DFT results

r²SCAN+rVV10 gives LiHgSeI (space group Pmma, orthorhombic) an E_hull of 20 meV/atom, a cohesive energy of the solid of 2.42 eV/atom, a calculated density of 5.71 g/cc and a ΔEf with SOC of -0.786 eV/atom. r²SCAN+rVV10 predicts that bismuth indium tin chloride (BiInSnCl6) (space group P-31c, trigonal) has an E_hull of 111 meV/atom, a cohesive energy of the solid of 2.96 eV/atom, a calculated density of 3.72 g/cc and a ΔEf with SOC of -1.073 eV/atom. r²SCAN+rVV10 predicts that C4H5AgN4O3 (space group P2_1, monoclinic) has an E_hull of 422 meV/atom, a cohesive energy of the solid of 4.47 eV/atom and a calculated density of 2.61 g/cc. r²SCAN+rVV10 gives CsKGeS3 (space group C2/m) an E_hull of 0.0 meV/atom, a cohesive energy of the solid of 3.64 eV/atom and a calculated density of 3.12 g/cc. r2SCAN meta-GGA predicts that Mg2HfTiN4 (space group P2/m) has an E_hull of 30 meV/atom, a cohesive energy of the solid of 5.79 eV/atom, a calculated density of 6.54 g/cc and a ΔEf with SOC of -1.592 eV/atom. r²SCAN+rVV10 predicts that cesium potassium plutonium bromide (CsKPuBr6) (space group P-31c, trigonal) has an E_hull of 75 meV/atom, a cohesive energy of the solid of 3.37 eV/atom, a calculated density of 3.90 g/cc and a ΔEf with SOC of -1.793 eV/atom. r²SCAN+rVV10 gives gold indium sulfide (AuInS2) (space group P2_1, monoclinic) an E_hull of 59 meV/atom, a cohesive energy of the solid of 3.60 eV/atom, a calculated density of 6.46 g/cc and a ΔEf with SOC of -0.438 eV/atom. r2SCAN meta-GGA predicts that Li2Cu2PoO6 (space group C2/m, monoclinic) has an E_hull of 86 meV/atom, a cohesive energy of the solid of 3.88 eV/atom, a calculated density of 5.84 g/cc and a ΔEf with SOC of -1.078 eV/atom. r2SCAN meta-GGA predicts that potassium beryllium gallium arsenide (KBeGaAs2) (space group C2/m, monoclinic) has an E_hull of 60 meV/atom, a cohesive energy of the solid of 3.10 eV/atom and a calculated density of 3.81 g/cc. r²SCAN+rVV10 gives Cs2TaSI5 (space group I4mm, tetragonal) an E_hull of 0.0 meV/atom, a cohesive energy of the solid of 3.45 eV/atom, a calculated density of 5.09 g/cc and a ΔEf with SOC of -1.189 eV/atom. r²SCAN+U+rVV10 gives calcium manganese chloride (Ca3Mn5Cl16) (space group Cm, monoclinic) an E_hull of 29 meV/atom and a calculated density of 2.69 g/cc. Measurements on Ga4SnS7 (monoclinic, Pc) find a density of 3.757 g/cm³ (calculated from X-ray cell). r2SCAN meta-GGA gives Ga4SnS7 (space group Pmn21) an E_hull of 11 meV/atom, a cohesive energy of the solid of 3.71 eV/atom, a calculated density of 3.62 g/cc and a ΔEf with SOC of -0.763 eV/atom. r2SCAN meta-GGA gives K4V(CN)6 (space group P2_1/c, monoclinic) an E_hull of 122 meV/atom, a cohesive energy of the solid of 5.24 eV/atom and a calculated density of 1.84 g/cc. r²SCAN+rVV10 gives rubidium cadmium plutonium bromide (RbCdPuBr6) (space group P-31c, trigonal) an E_hull of 53 meV/atom, a cohesive energy of the solid of 3.27 eV/atom, a calculated density of 4.59 g/cc and a ΔEf with SOC of -1.612 eV/atom. r2SCAN meta-GGA gives Gd(HSO4)3 (space group P6_3, hexagonal) an E_hull of 0.0 meV/atom, a cohesive energy of the solid of 4.54 eV/atom and a calculated density of 3.45 g/cc. r²SCAN+U gives copper zinc manganese oxide (Cu3ZnMn4O12) (space group Im-3, cubic) an E_hull of 86 meV/atom and a calculated density of 6.04 g/cc. In experiments on BiOsSe (P21/c), the density is 12.54 g/cm³ (arsenopyrite type, 298 K, X-ray density). r2SCAN meta-GGA predicts that bismuth osmium selenide (BiOsSe) (space group P2_1/c, monoclinic) has an E_hull of 205 meV/atom, a cohesive energy of the solid of 4.34 eV/atom, a calculated density of 12.37 g/cc and a ΔEf with SOC of 0.006 eV/atom. r²SCAN+rVV10 predicts that CsSrBr2Cl (space group P4/mmm, tetragonal) has an E_hull of 54 meV/atom, a cohesive energy of the solid of 3.80 eV/atom and a calculated density of 3.51 g/cc. r2SCAN meta-GGA predicts that strontium palladium platinum oxide (Sr2PdPtO6) (space group R-3, rhombohedral) has an E_hull of 55 meV/atom, a cohesive energy of the solid of 4.66 eV/atom, a calculated density of 7.65 g/cc and a ΔEf with SOC of -1.635 eV/atom. r²SCAN+rVV10 predicts that cesium rubidium lead bromide (CsRb2PbBr5) (space group Immm, orthorhombic) has an E_hull of 55 meV/atom, a cohesive energy of the solid of 3.10 eV/atom, a calculated density of 3.98 g/cc and a ΔEf with SOC of -1.628 eV/atom. r2SCAN meta-GGA predicts that potassium cadmium fluoride (K4CdF6) (space group R-3c, rhombohedral) has an E_hull of 4 meV/atom, a cohesive energy of the solid of 3.71 eV/atom and a calculated density of 3.29 g/cc. r²SCAN+rVV10 predicts that sodium lithium gallium iodide (Na2LiGaI4) (space group P2/m, monoclinic) has an E_hull of 58 meV/atom, a cohesive energy of the solid of 2.71 eV/atom, a calculated density of 4.08 g/cc and a ΔEf with SOC of -1.109 eV/atom. r²SCAN+U+rVV10 gives rubidium manganese iodide (Rb2MnI5) (space group I4mm, tetragonal) an E_hull of 76 meV/atom, a calculated density of 4.09 g/cc and a ΔEf with SOC of -1.105 eV/atom. r²SCAN+rVV10 predicts that cesium cerium sulfide (CsCeS2) (space group R-3m, rhombohedral) has an E_hull of 0.0 meV/atom, a cohesive energy of the solid of 4.95 eV/atom and a calculated density of 4.44 g/cc.